First-principles data

formula & space group & case & functional & remark & ΔE_f [eV/atom] & experiment \\
\hline
tetragonal CaFe4Ni8 & I4/mmm, No. 139 & - & DFT (r2SCAN) & - & -0.08 & - \\
cubic Rb2HfIrO6 & Fm-3m, No. 225 & - & DFT (r2SCAN) & - & -1.99 & - \\
orthorhombic NaSbSTe & Pmm2, No. 25 & - & DFT (r2SCAN) & doubtful: it includes the strain energy of another functional's geometry & -0.52 & - \\
triclinic NaSrAsTe3 & P1, No. 1 & - & r²SCAN+rVV10 & - & -0.92 & - \\
AlBPSb & P3m1 & - & DFT (LDA) & - & -0.09 & - \\
monoclinic Rb2TlLuF6 & P21, No. 4 & - & hybrid DFT (HSE06) & - & -3.18 & - \\
rhombohedral Zr2Pd3ZnIn2 & R3m, No. 160 & - & DFT (r2SCAN) & - & -0.64 & - \\
tetragonal Hf3Nb4Pt & P4mm, No. 99 & - & DFT (r2SCAN) & - & -0.27 & - \\
tetragonal Y2MgGa2 & P4/mbm, No. 127 & - & DFT (r2SCAN) & - & -0.64 & - \\
β-beryllium monoxide & - & - & DFT (r2SCAN) & - & -2.96 & BeO (bromellite, P63mc): formation enthalpy -598.7 kJ/mol, or -3.1027 eV/atom (298 K) \\
ThMn4P2 & P42/mnm & - & r²SCAN+rVV10 & - & -0.72 & - \\
monoclinic BaSiP2 & C2/c, No. 15 & - & r²SCAN+rVV10 & - & -0.75 & - \\
monoclinic Na11Pd2Au7 & Cm, No. 8 & - & DFT (r2SCAN) & - & -0.29 & - \\
tetragonal TiTaWAl5 & P4/mmm, No. 123 & - & DFT (PBEsol) & - & -0.22 & - \\
monoclinic BaBiBS4 & P21/m, No. 11 & - & r²SCAN+rVV10 & - & -1.07 & - \\
orthorhombic ZrSnSe2S & Pnma, No. 62 & - & HSE06+D3 & - & -1.15 & - \\
ScNbN2 & R3m & - & DFT (r2SCAN) & - & -1.77 & - \\
orthorhombic Eu2H2(BH4)Br & Pmm2, No. 25 & - & DFT (r2SCAN) & - & -0.78 & - \\
tetragonal BaPtAl3 & I4mm, No. 107 & - & DFT (r2SCAN) & - & -0.65 & - \\
CoV2O4 & I41/amd & - & r²SCAN+U+rVV10 & - & -2.21 & - \\
hexagonal Ce2Os3Pt & P63/mmc, No. 194 & spin-unpolarized & DFT (PBE) & - & -0.38 & - \\
rhombohedral MgPb2P2 & R-3m, No. 166 & - & DFT (r2SCAN) & - & -0.27 & - \\
orthorhombic lithium borofluoride & Cmcm, No. 63 & - & DFT (r2SCAN) & - & -3.17 & LiBF4 (orthorhombic): formation enthalpy -1876 kJ/mol, or -3.241 eV/atom (298.15 K) \\
orthorhombic Cs2HfS3 & Cmcm, No. 63 & - & r²SCAN+rVV10 & - & -1.78 & - \\